At the phonons alone in r2SCAN, at 300 K level, ZrCu2Zn (Fm-3m) shows a mean free path of electrons at 300 K in r2SCAN, with any correction for spin-orbit coupling of 7.8 nm and a phonon-limited resistivity at 300 K in r2SCAN, with any correction for spin-orbit coupling of 20.60 μΩ cm.